Computed values

| compound | symmetry | method | result |
|---|---|---|---|
| Yb3AgO6 | P-1 | r²SCAN | sizes of spin moments (with spin-orbit coupling, Yb) 0.85 μB |
| Sr2YbOsO6 (strontium ytterbium osmium oxide) | P2_1/c | r²SCAN | sizes of spin moments (with spin-orbit coupling, Yb) 0.79 μB; sizes of spin moments (with spin-orbit coupling, Os) 1.27 μB |